First-principles data

Crystal & Space group & System & lab value & Method & Calculated bandgap energy [eV] \\
\hline
tetragonal CsMnSb & P4/nmm & on the lattice of RbMnSb & - & evGW@r2SCAN & 0.87 \\
rhombohedral B₅AlN₄As₂ & R3 & - & - & DFT-HSE06 & 2.74 \\
orthorhombic KTaWO₆ & Ima2 & - & - & DFT-HSE06 & 4.76 \\
tetragonal ordered In₀.₅Ga₀.₅Sb & I-42d & - & In0.5Ga0.5Sb (alloy, F-43m): band gap = 0.43 eV & DFT-HSE06 & 0.57 \\
tetragonal KNaCuAsO₄ & I-4 & - & - & DD-RSH-CAM with spin-orbit coupling & 4.78 \\
orthorhombic ordered Ba₀.₇₅Sr₀.₂₅O₂ & Immm & - & - & DFT-HSE06 & 4.04 \\
trigonal PtS₂ & P-3m1 & - & band gap = 0.95 eV (layer-type structure) & DFT-HSE06 & 0.58 \\
monoclinic C₄H₁₁NO₂ & P2₁/c & at 3 GPa & - & r2SCAN+D3(BJ) & 6.13 \\
monoclinic Eu₂Cu(SO₄)₂(OH)₄ & P2₁/c & - & - & r2SCAN+U & 0.09 \\
In3AlAs2Sb2 & Amm2 & - & - & DFT-r2SCAN & 0.17 \\
orthorhombic ZnGeN₂ & Pna2₁ & - & band gap = 3.3 eV (orthorhombic, direct) & r2SCANh & 3.13 \\
tetragonal Ru₃ZnAl₄ & P4/mmm & - & - & DFT-r2SCAN & 0.00 \\
LiSiC2 & I41/amd & - & - & DFT-HSE06 & 1.18 \\
SbGa3Se4Te2 & Cm & - & - & GLLB-SC & 1.56 \\
monoclinic C₁₂H₁₄Br₂SiZr & C2/c & - & - & DFT-HSE06 & 3.52 \\
tetragonal BaCu₂O₂ & I4₁/amd & - & - & DFT-HSE06 & 2.58 \\
triclinic C₁₆H₂₆Cl₂N₄O₄Pt & P-1 & - & - & DFT-HSE06 & 2.82 \\
weberite Sr₂Sb₂O₇ & - & - & band gap = 4.0 eV (weberite) & DFT-HSE06 & 3.34 \\
monoclinic La₆Ge₃TeS₂ & C2/m & - & - & DFT-HSE06 & 0.00 \\
monoclinic CsSbSe₂ & P2₁/c & - & - & DFT-HSE06 & 2.31 \\
tetragonal Ra₂ScO₃Cl & P4/nmm & - & - & DFT-HSE06 & 5.01 \\
monoclinic Yb₂Si₅N₈ & Cc & - & - & DFT-r2SCAN & 0.35 \\
monoclinic AgGaSn₃ & C2/m & - & - & DFT-HSE06 & 0.00 \\
monoclinic PtPdTe₃S & Cm & - & - & HSE06+D3(BJ) & 0.00 \\